PET-OMat-S (machine-learned potential) run on As4 Ca1 Pb2 Zn1 in I-4 finished: unit cell volume (16 atoms) = 501.5 Å³
DFT-PBE run on D019 Fe3Ge finished: unit cell volume (Z = 2) = 96.32 Å³, volume per atom = 12.04 Å³
DFT (r2SCAN) run on C6 Sc4 Si1 Ta4 in P2/m finished: unit cell volume = 207.4 Å³, number of formula units Z = 1
LAK run on rock-salt LiBr in Fm-3m finished: unit cell volume = 168.0 Å³, number of formula units Z = 4, volume per atom = 21.00 Å³
DFT-PBEsol run on Au3 Li1 Y4 in P4/mmm finished: unit cell volume = 183.6 Å³, number of atoms in the cell = 8, volume per atom = 22.94 Å³
DFT-PBEsol run on Pd1 S1 Se1 in Pca21 finished: unit cell volume = 238.1 Å³, number of formula units Z = 4
hybrid DFT (HSE06) run on Mg1 O6 Ta2 in Pnma finished: unit cell volume = 426.2 Å³, number of atoms in the cell = 36
r2SCAN+D4 run on P4S6 in P21/m finished: unit cell volume = 477.0 Å³, number of atoms in the cell = 20